When Cu1 Pt1 Ta1 [Imm2, no. 44] is calculated with r2SCAN meta-GGA, the worst-axis ρ$_{0λ}$ is 28.4 ×10⁻¹⁶ Ω m².
We ran r2SCAN meta-GGA on Ir1 Mg3 Pd2 [Cmmm, no. 65] and found that its worst-axis ρ$_{0λ}$ is 16.9 ×10⁻¹⁶ Ω m².
When Hf1 Mg1 P2 [R$\bar{3}$m, no. 166] is calculated with r2SCAN meta-GGA, the worst-axis ρ$_{0λ}$ is 61.2 ×10⁻¹⁶ Ω m².
When Au2 Ba1 Ca1 P2 [P$\bar{3}$m1, no. 164] is calculated with r2SCAN meta-GGA, the worst-axis ρ$_{0λ}$ is 303 ×10⁻¹⁶ Ω m².
When Ga1 N1 Ta1 Ti1 [P$\bar{6}$m2, no. 187] is calculated with r2SCAN meta-GGA, the worst-axis ρ$_{0λ}$ is 33.8 ×10⁻¹⁶ Ω m².
When Rh3Pt [C2/m] is calculated with r2SCAN meta-GGA, the worst-axis ρ$_{0λ}$ is 4.64 ×10⁻¹⁶ Ω m².
We ran r2SCAN meta-GGA on Ba12Au6N [R-3] and found that its worst-axis ρ$_{0λ}$ is 67.3 ×10⁻¹⁶ Ω m².
When Co1 Fe1 Pd2 [Cm, no. 8] is calculated with r2SCAN meta-GGA, the worst-axis ρ$_{0λ}$ is 14.7 ×10⁻¹⁶ Ω m² and the transport spin polarisation is 69 %.
We ran r2SCAN meta-GGA on Cu1 Mg4 Rh1 [P4/mmm, no. 123] and found that its worst-axis ρ$_{0λ}$ is 15.6 ×10⁻¹⁶ Ω m².
We ran r2SCAN meta-GGA on Hf1 Ni8 Y3 [R3m, no. 160] and found that its worst-axis ρ$_{0λ}$ is 22.3 ×10⁻¹⁶ Ω m².
When Ba1 Li4 [P6$_{3}$/mmc, no. 194] is calculated with r2SCAN meta-GGA, the worst-axis ρ$_{0λ}$ is 31.7 ×10⁻¹⁶ Ω m².
We ran r2SCAN+rVV10 on As1 Pt3 Te4 Y8 [R$\bar{3}$m, no. 166] and found that its worst-axis ρ$_{0λ}$ is 35.2 ×10⁻¹⁶ Ω m².